Ac1 Co1 O3 (space group Pm-3m, No. 221) | DFT (r2SCAN) | first-step O2 uptake by mass 4.0 %